Calculated properties

SrCrPu2N4 (Cmcm) by r²SCAN -> E_above_hull 70 meV atom⁻¹, atomization energy per atom 5.09 eV/atom, DOS at EF 0.39 per eV per atom, γ_bare 7.28 mJ/(mol K²), D_calc 9.29 g/cm3, formation enthalpy with spin-orbit coupling -1.249 eV/atom
SiCaPTiOx glass (Si:Ca:P:Ti = 72:16:6:6) by r²SCAN+rVV10 (remark: a learned potential made the glass) -> S_vib(300 K) 1.84 k_B per atom, energy of zero-point motion 97.6 meV atom⁻¹
HfTiNb (C2/m) by r²SCAN -> E_above_hull 69 meV atom⁻¹, atomization energy per atom 5.77 eV/atom, DOS at EF 1.05 per eV per atom, γ_bare 7.44 mJ/(mol K²), D_calc 9.17 g/cm3, formation enthalpy with spin-orbit coupling 0.057 eV/atom
VW2GeSi5 (Fmm2) by PBEsol+DMFT -> γel 8.037 mJ/(mol K²)
Ti2Rh (I4/mmm) by r²SCAN -> phonon entropy Sph(50 K) 3.6 J/(mol K), phonon entropy Sph(100 K) 19.8 J/(mol K), phonon entropy Sph(200 K) 54.6 J/(mol K), phonon entropy Sph(298 K) 80.4 J/(mol K), phonon entropy Sph(600 K) 130.2 J/(mol K), phonon entropy Sph(1000 K) 168.0 J/(mol K)
Mg4Pd3In8 (P-4m2) by r²SCAN -> E_above_hull 64 meV atom⁻¹, atomization energy per atom 2.86 eV/atom, DOS at EF 0.36 per eV per atom, γ_bare 12.6 mJ/(mol K²), D_calc 6.84 g/cm3
monoclinic sodium dodecaborate (Na2B12H12) by r²SCAN -> phonon entropy Sph(50 K) 29 J/(mol K), phonon entropy Sph(100 K) 73 J/(mol K), phonon entropy Sph(200 K) 146 J/(mol K), phonon entropy Sph(298 K) 224 J/(mol K), phonon entropy Sph(600 K) 463 J/(mol K), phonon entropy Sph(1000 K) 712 J/(mol K)
Li2RuSnN (P4/mmm) by r²SCAN -> E_above_hull 30 meV atom⁻¹, atomization energy per atom 3.84 eV/atom, DOS at EF 0.18 per eV per atom, γ_bare 2.15 mJ/(mol K²), D_calc 6.25 g/cm3, formation enthalpy with spin-orbit coupling -0.342 eV/atom
ZrVSnS6 (P3m1) by PBEsol+DMFT -> γel 50.643 mJ/(mol K²)
ζ′-Ag2Ga by r²SCAN -> E_above_hull 1 meV atom⁻¹, atomization energy per atom 2.87 eV/atom, DOS at EF 0.31 per eV per atom, γ_bare 2.19 mJ/(mol K²), D_calc 9.42 g/cm3
epsilon-tricobalt nitride (Co3N), uniaxially strained by -0.75% along [0001] by PBEsol+DMFT -> γel 44.36 mJ/(mol K²)
TiWMo4Cr2C8 (Fmm2) by PBEsol+DMFT -> γel 18.35 mJ/(mol K²)
BaSr2GaO (P4/mmm) by r²SCAN+rVV10 -> E_above_hull 61 meV atom⁻¹, atomization energy per atom 3.77 eV/atom, DOS at EF 0.41 per eV per atom, γ_bare 4.85 mJ/(mol K²), D_calc 4.69 g/cm3
Ga3Al2 (P-1) by r²SCAN -> E_above_hull 114 meV atom⁻¹, atomization energy per atom 3.03 eV/atom, DOS at EF 0.36 per eV per atom, γ_bare 4.25 mJ/(mol K²), D_calc 5.15 g/cm3
PtBi5 (Cm) by r²SCAN+rVV10 -> E_above_hull 108 meV atom⁻¹, atomization energy per atom 3.17 eV/atom, DOS at EF 0.35 per eV per atom, γ_bare 4.92 mJ/(mol K²), D_calc 11.66 g/cm3, formation enthalpy with spin-orbit coupling 0.002 eV/atom
γ0-lithium zinc orthosilicate (Li2ZnSiO4) by r²SCAN -> isochoric molar heat capacity at 50 K 13.6 J/(mol K), isochoric molar heat capacity at 100 K 44.0 J/(mol K), isochoric molar heat capacity at 200 K 100.8 J/(mol K), isochoric molar heat capacity at 298 K 136.0 J/(mol K), isochoric molar heat capacity at 600 K 177.6 J/(mol K), isochoric molar heat capacity at 1000 K 191.2 J/(mol K)
ErZnAl (P63/mmc) by r²SCAN -> E_above_hull 27 meV atom⁻¹, DOS at EF 0.60 per eV per atom, γ_bare 4.26 mJ/(mol K²), D_calc 7.20 g/cm3
V2Zr2S5Se3 (Pm) by PBEsol+DMFT -> γel 41.72 mJ/(mol K²)
ScSbSe (P4/nmm) by r²SCAN -> E_above_hull 103 meV atom⁻¹, atomization energy per atom 4.27 eV/atom, DOS at EF 0.40 per eV per atom, γ_bare 2.85 mJ/(mol K²), D_calc 5.58 g/cm3, formation enthalpy with spin-orbit coupling -1.239 eV/atom
TiNbSn (I4/mmm) by r²SCAN -> E_above_hull 40 meV atom⁻¹, atomization energy per atom 5.08 eV/atom, DOS at EF 0.59 per eV per atom, γ_bare 4.17 mJ/(mol K²), D_calc 7.36 g/cm3, formation enthalpy with spin-orbit coupling -0.291 eV/atom
La2MgPdO6 (P21/c) by r²SCAN -> phonon entropy Sph(50 K) 14 J/(mol K), phonon entropy Sph(100 K) 52 J/(mol K), phonon entropy Sph(200 K) 136 J/(mol K), phonon entropy Sph(298 K) 207 J/(mol K), phonon entropy Sph(600 K) 360 J/(mol K), phonon entropy Sph(1000 K) 483 J/(mol K)
A15 Cr3Pt by r²SCAN -> coefficient of linear expansion at room temperature averaged over the three principal axes 8.327 ppm/K, average Grüneisen parameter at room temperature 2.196, constant-pressure heat capacity at room temperature 97.96 J/(mol K), entropy at 298.15 K 124.84 J/(mol K)
NbRh5 (Cmmm) by r²SCAN -> E_above_hull 12 meV atom⁻¹, atomization energy per atom 5.98 eV/atom, DOS at EF 0.73 per eV per atom, γ_bare 10.38 mJ/(mol K²), D_calc 11.79 g/cm3
La2Ru2Ga3 (P-1) by r²SCAN -> E_above_hull 50 meV atom⁻¹, atomization energy per atom 4.71 eV/atom, DOS at EF 0.48 per eV per atom, γ_bare 7.91 mJ/(mol K²), D_calc 8.00 g/cm3